We ran r²SCAN+rVV10 on a (110)-oriented In4NiLa surface (Cmcm, #63) (no spin) and found that its surface energy per unit area is 1.14 J/m².
When the (010) surface of HfPtCu (Cmcm) is calculated with DFT-r2SCAN, the surface energy per unit area is 1.83 J/m².
We ran DFT-PBEsol on the (001) surface of trinickel phosphide (Ni3P) (Cmcm, #63) (16.4 Å film) and found that its surface energy per unit area is 2.26 J/m².
When a (11-20)-oriented RhTi2C surface (R-3m, #166) (7.4 Å film) is calculated with DFT-HSE06 (remark: doubtful: it includes the strain energy of another functional's geometry), the surface energy per unit area is 2.48 J/m².
When a (10-13)-oriented C14 Ir2Mg surface is calculated with DFT-PBEsol, the surface energy per unit area is 2.14 J/m².
We ran DFT-r2SCAN on a (102)-oriented GaCuSeS surface (I2_12_12_1, #24) and found that its surface energy per unit area is 0.52 J/m².
When a (001)-oriented Bi6PbO12 surface (P-1, #2) is calculated with DFT-r2SCAN, the surface energy per unit area is 0.28 J/m².
We ran DFT-PBEsol on the (100) surface of CoNiInSb (P21) (4.9 Å film) and found that its surface energy per unit area is 0.93 J/m².
We ran r²SCAN+rVV10 on a (201)-oriented ZnSc6Te2 surface (Pnma, #62) and found that its surface energy per unit area is 1.13 J/m².
We ran DFT-r2SCAN on a (11-20)-oriented FeLa3SiS7 surface (P6_3, #173) (half a layer of Fe2Si2S2 termination above 2 S) and found that its surface energy per unit area is 0.85 J/m².
When a (031)-oriented Be7SiN6 surface (Pmm2, #25) is calculated with DFT-r2SCAN (remark: may be polar), the surface energy per unit area is 2.14 J/m².
We ran DFT-r2SCAN on a (102)-oriented defect chalcopyrite Al2CdTe4 surface and found that its surface energy per unit area is 0.43 J/m².